First-principles data

1. ordered Zn0.25Hg0.75S0.5Te0.25Se0.25 (space group Imm2): r²SCAN volumetric mass density 7.091 g/cc, average nearest-neighbour interatomic distance 2.530 Å, a-axis length 8.498 Å, lattice parameter b 8.565 Å, unit-cell edge length c 12.07 Å, mean interatomic distance between zinc and its 4 nearest neighbouring atoms 2.490 Å
2. tetragonal GeO2(100)/SiC(100) [F-43m] interface, lattice match 2: r2SCAN+rVV10 with HSE06 band edges barrier height for holes going from GeO2 to SiC -2.60 eV, barrier height for electrons going from SiC to GeO2 -1.08 eV
3. P63/mcm Zr5Si3(10-10) on P-6m2 WC(10-11), fit 2: r2SCAN+rVV10 work of interfacial separation 4.44 J m⁻², shortest nearest-neighbour distance across the interface 2.29 Å, ΔΦ (Zr5Si3 relative to WC) -0.656 eV
4. V3W2Mo3 (space group Immm): r²SCAN (remark: metallic, and in good metals electrons carry most of the heat) K/μ 2.66, compressional wave velocity 5.82 km s⁻¹, shear wave velocity 2.92 km s⁻¹, average speed of sound 3.27 km s⁻¹, θ_D 397 K, theoretical minimum κ_L 1.1 W/m-K
5. ZrSnS4 (space group Pmn2_1): r2SCAN+rVV10 second-order elastic constant C44 7.4 GPa, second-order elastic constant C55 8.3 GPa, second-order elastic constant C66 38.8 GPa
6. La6Ir3Ga (space group P21/m), (10-2) surface: r²SCAN work function Φ 3.10 eV
7. ordered Ge0.6Si0.4 (space group I-4m2), neutral Ge vacancy (V_Ge) (site 4 of 4), Ge-rich limit, 30-atom supercell: r²SCAN energy of formation 3.99 eV
8. ordered Mg0.25Hg0.25Cd0.5Se (space group I-42m), antisite Cd on the Mg sublattice (Cd_Mg), growth conditions most conducive to defect formation: r2SCAN+rVV10 with HSE06 band edges E_form at the VBM (q = +2) 0.25 eV, E_form at the VBM (q = +1) 0.30 eV, E_form at the VBM (q = 0) -0.02 eV
9. LaFe6Sn6 (space group P6/mmm): r²SCAN principal EFG component V_zz at the La site -1.04 ×10²¹ V/m², (V_xx − V_yy)/V_zz at the La site 0.00, unsigned quadrupole coupling constant (QCC) of La 5.18 MHz, La NQR frequency ν_NQR (highest line) 1.11 MHz, principal EFG component V_zz at the Fe site 3.24 ×10²¹ V/m², (V_xx − V_yy)/V_zz at the Fe site 0.66
10. ordered Sc0.75Ga0.25N (space group Pmn2_1): r²SCAN calculated band gap E_g 0.63 eV
11. KScGe2O6 (space group C2/c): HSE calculated band gap E_g 5.61 eV
12. FeCo2PtN (space group P4/mmm): rVV10 magnetic moment 1.22 μ_B/atom